First-principles data

r2SCAN run on MgAl2Si2 [P-3m1, No. 164] finished: mean onsite force constant of the magnesium atoms = 39 N/m, mean onsite force constant of the aluminum atoms = 125 N/m, mean onsite force constant of the silicon atoms = 141 N/m
PBEsol run on CaPtAl2, (11-20) film, slab thickness of about 9 Å, surface indexed in the ordered cell finished: DOS within ~0.2 eV of E_F = 0.475 states/eV per atom
r²SCAN+rVV10 run on NiBi2 [Pnma, No. 62] finished: bandwidth of hyperbolic dispersion = 0.00 eV, average imaginary part of the interband relative permittivity (800–2500 nm) = 50
r2SCAN run on BaSr2(BO3)2 [C2/m] finished: elastic stiffness C11 = 147 GPa, elastic stiffness C12 = 23.9 GPa, elastic stiffness C13 = 26.9 GPa, elastic stiffness C22 = 157 GPa, elastic stiffness C23 = 39.2 GPa, elastic stiffness C33 = 45.0 GPa
PBEsol run on Sn2GeSiO8 [Cmmm, No. 65] finished: lowest Γ-point phonon frequency excluding acoustic modes (imaginary reported as negative) = 119.7 1/cm, average ε_∞ = 4.413, mean κ_lat (T = 300 K) = 25.08 W/m-K, average κ_L at 300 K (isotopically pure) = 25.92 W/m-K, direction-averaged n(0) = 2.101
r2SCAN run on Y5Ni2Ge [I4/mcm, No. 140] finished: average imaginary part of the interband relative permittivity (800–2500 nm) = 37
r²SCAN+rVV10 run on CrO3 [C2/c] finished: elastic stiffness C46 = -3.7 GPa
HSE06 run on NiTi2S4 [C2/m, No. 12] finished: largest sphere-integrated Ni moment magnitude = 1.40 μ_B, largest sphere-integrated Ti moment magnitude = 0.64 μ_B
r²SCAN + SOC run on CaCuP [P63/mmc, No. 194] (remark: The undoped crystal's own electrons and holes change the coefficient by 10 μV/K or more up to 10¹⁹ per cm³ at 300 K, up to 10²⁰ at 600 K and up to 10²⁰ at 900 K, and the second set's often at heavier doping and lower temperature too. Those values hang on the overlap, and on giving electrons and holes the same relaxation time. r2SCAN can close a real gap. HSE06 gives these bands a gap of 0.40 eV) finished: intrinsic carrier concentration at 300 K = 3.3e+19 per cm³, intrinsic carrier concentration at 600 K = 7.7e+19 per cm³, intrinsic carrier concentration at 900 K = 1.4e+20 per cm³
r²SCAN+rVV10 run on Tl2SiTe3 [P-1] finished: Tl 6s orbital occupancy per atom = 1.9, barycentre of the filled part of the Tl 6s band referenced to the valence band edge E_v = -4.82 eV, Tl 6p orbital occupancy per atom = 1.1, Si 3p orbital occupancy per atom = 2.5, Te 5s orbital occupancy per atom = 1.8, barycentre of the filled part of the Te 5s band referenced to the valence band edge E_v = -10.56 eV
r2SCAN run on Pd2Au3Zn4 [C2/m, No. 12] finished: volume-normalized absorption cross section of a small nanosphere in water (400–700 nm) = 29 μm²/μm³, volume-normalized absorption cross section of a small nanosphere in water (700–1350 nm) = 3.0 μm²/μm³
CHGNet 0.3.0 (machine-learned potential) run on LaNi [Cmcm, No. 63], (001) plane strained biaxially by +2%, remaining dimensions unchanged finished: energy difference ΔE with respect to the unstrained lattice = 4.843 meV atom⁻¹, mean in-plane normal stress in the tension-positive convention = 1.651 GPa